Hf3NbRu2Zn2 in I4mm | HSE06 hybrid DFT | unit cell volume (Z = 2): 272.2 Å³ | volume per atom: 17.01 Å³
gallium aluminum phosphide GaAl2P3 in I-4m2 | GFN1-xTB (tight binding) | unit cell volume: 261.1 Å³ | number of formula units Z: 2
CdSb2 in P-3m1 | PET-MAD-S 1.6 (machine-learned potential) | unit cell volume (Z = 1): 84.11 Å³
AgHg12 in Im-3 | r2SCAN meta-GGA | unit cell volume (26 atoms): 654.4 Å³ | volume per atom: 25.17 Å³
Co in Fm-3m | DFT (PBE) | unit cell volume: 43.91 Å³ | number of atoms in the cell: 4
intermetallic LaPb3 in Pm-3m | DFT (PBEsol) | unit cell volume: 115.8 Å³ | number of formula units Z: 1 | volume per atom: 28.95 Å³
K2MoAs2O9 in P2_1/c | r2SCAN meta-GGA | unit cell volume (56 atoms): 891.0 Å³
InAl4As4Sb in R3m | DFT-LDA | unit cell volume (hexagonal axes): 744.6 Å³ | number of atoms in the cell: 30
SiGe in Imm2 | r2SCAN meta-GGA | unit cell volume: 180.2 Å³ | number of formula units Z: 4
magnesium iridium silver germanide Mg4IrAgGe2 in P-6m2 | HSE06 hybrid DFT | unit cell volume: 145.3 Å³ | number of atoms in the cell: 8 | volume per atom: 18.17 Å³
K2TaSbO6 in Fm-3m | SevenNet-0 (machine-learned potential) | unit cell volume: 521.3 Å³ | number of formula units Z: 4
lead manganese mercury oxide Pb2MnHgO4 in P4/mmm | DFT (PBE) | unit cell volume: 145.8 Å³ | number of atoms in the cell: 8
alpha-SrAl2O4 | HSE06 hybrid DFT | unit cell volume: 385.3 Å³ | number of formula units Z: 4
cubic In2O3 | MACE-MPA-0 (machine-learned potential) | unit cell volume: 1092 Å³ | number of atoms in the cell: 80
potassium copper oxide KCu3O2 in P-3m1 | DFT (PBEsol) | unit cell volume: 108.9 Å³ | number of formula units Z: 1
KYSn2O6 in Amm2 | LAK | unit cell volume: 267.1 Å³ | number of formula units Z: 2